Q: What does r²SCAN+rVV10 give for F-43m CdTe(110) on Pa-3 SrN2O6(110)?
A: The work of separation (WoS) is 0.30 J/m^2, the minimum interfacial distance is 2.38 Å and the dipole-induced potential shift at the interface is -0.02 eV.

Task: estimate the DFT-r2SCAN result for ZrVIr [Amm2].
Answer: atomic volume 16.6 Å3/atom

Task: estimate the DFT-r2SCAN result for TiVS3 [P21/m].
Answer: average C_abs/V of a small sphere in water (λ = 400–700 nm) 11.5 μm² per μm³

Task: estimate the r²SCAN+rVV10 result for In3SbTe2 [I4/mmm].
Answer: average In Bader charge 0.63 e, average Sb Bader charge -0.52 e and average Te Bader charge -0.68 e

Task: estimate the CAM-B3LYP result for chalcopyrite copper gallium diselenide [I-42d] (using the r²SCAN-relaxed structure).
Answer: calculated minimum direct band gap 3.81 eV
In the lab, it shows a band gap of 1.68 eV (bulk).

Q: What does DFT-r2SCAN give for GdY2As3 [P-3m1]?
A: The net magnetization is 1.17 Bohr magnetons per atom.

Task: estimate the DFT-r2SCAN result for ZrTeO4(011) surface [C2/c] (remark: perhaps lowered by a distortion).
Answer: surface energy σ 0.29 J/m^2

Task: estimate the r²SCAN+rVV10 with HSE06 band edges result for Ga4AlSb5 [R3m].
Answer: p-type doping limit above the VBM -0.79 eV and n-type doping limit below the CBM -0.15 eV

Task: estimate the r²SCAN+rVV10 result for CsAgS [Cmcm].
Answer: Vzz(S) -8.67 ×10²¹ V/m², asymmetry parameter η of the S EFG tensor 0.29, abs(CQ) for S 14.6 MHz and highest S NQR frequency 7.38 MHz

Q: What does DFT-r2SCAN give for Ca5(PO4)3Cl [P63/m]?
A: The ε(0) is 11.5.

Task: estimate the PBE0 result for half-Heusler TiIrAs (-1% (001) biaxial strain).
Answer: calculated energy gap 2.28 eV

Q: What does DD-RSH-CAM give for an oxygen vacancy defect (Vac_O) in BiTa3O9 [P21/m] (Wyckoff 2e, x = 0.09, y = 0.25, z = 0.98) (remark: further charges may be stable; By its imaginary polar vibration the perfect crystal would distort at 0 K, and these numbers are for the undistorted form)?
A: The charge-state transition level (2+/+) referenced to the VBM is 4.84 eV and the charge-state transition level (2+/+) under the CBM is 0.20 eV.

Task: estimate the r²SCAN+U result for CuMg14MnO16 [Pmmm].
Answer: plasma energy 1.03 eV, square root of the mean-square Fermi velocity 2.28 ×10⁵ m/s, figure of merit ρ0λ 116 ×10⁻¹⁶ Ω m², smallest intraband plasma frequency 0.05 eV, maximum Drude plasma frequency 1.38 eV and product of bulk resistivity and mean free path (ρ0λ) along the optimal axis 65.4 ×10⁻¹⁶ Ω m²

Task: estimate the r²SCAN+rVV10 result for NaAu2PSe4 [I222].
Answer: in-plane electron mass 1.1 m_e, electron effective mass for density of states calculations 1.1 m_e, effective DOS Nc (T = 300 K) 3e+19 cm^-3, gap to the next-higher conduction band 1.34 eV, effective mass of a hole (m*h) 0.60 m_e and intralayer hole effective mass 0.65 m_e

Task: estimate the TM result for Pb4CdTe5 [I4/m].
Answer: atomic volume 32.4 Å3/atom

Q: What does DFT-r2SCAN give for Y2MnNiAl4 [Amm2]?
A: The Vzz(Mn) is -1.19 ×10²¹ V/m², the asymmetry parameter η of the Mn EFG tensor is 0.14, the abs(CQ) for Mn is 9.47 MHz, the highest Mn NQR frequency is 2.83 MHz, the Vzz(Ni) is 3.79 ×10²¹ V/m² and the asymmetry parameter η of the Ni EFG tensor is 0.16.

Task: estimate the revTPSS result for osmium diselenide [Pa-3].
Answer: ΔEf -0.14 eV atom⁻¹
In the lab, OsSe2 (Pa-3) shows a formation enthalpy of -120.1 kJ/mol, or -0.4149 eV/atom (298.15 K).

Q: What does r²SCAN+U+rVV10 give for Tl2AgCuCl6 [I4/mmm]?
A: The Vzz(Tl) is 0.89 ×10²¹ V/m², the asymmetry parameter η of the Tl EFG tensor is 0.38, the Vzz(Ag) is 2.06 ×10²¹ V/m², the asymmetry parameter η of the Ag EFG tensor is 0.11, the Vzz(Cu) is -7.85 ×10²¹ V/m² and the asymmetry parameter η of the Cu EFG tensor is 0.16.

Q: What does DFT-r2SCAN give for Pd2GaBi [Pmmn]?
A: The bandwidth of hyperbolic dispersion is 0.00 eV and the interband ε2 averaged over 800–2500 nm is 36.

Q: What does r²SCAN+rVV10 give for the interface between TiAl (101) and NiSi2 (111)?
A: The interlayer distance at the interface is 2.02 Å.

Q: What does DFT-r2SCAN give for Fe5Si3(10-10) surface [P63/mcm] (top layer Si, then Fe)?
A: The outward shift δz of outer Si atoms with respect to mid-slab is 0.13 Å.

Q: What does r²SCAN with HSE06 band edges give for interstitial H in GaVO4 [C2/m]?
A: The number of unpaired spins in charge state +1 is 0.00 and the number of unpaired spins in charge state 0 is 1.

Task: estimate the r²SCAN+rVV10 result for amorphous C:H (88 at.% C and 12 at.% H, 3.036 g/cm3) (remark: a learned potential made the glass; the glass is under strong stress).
Answer: hydrostatic pressure 12.0 GPa

Q: What does DFT-r2SCAN give for LiY4Ru3 [P4/mmm]?
A: The partial DOS of Y 4d states at EF per eV and Y atom is 0.35 and the partial DOS of Ru 4d states at EF per eV and Ru atom is 0.32.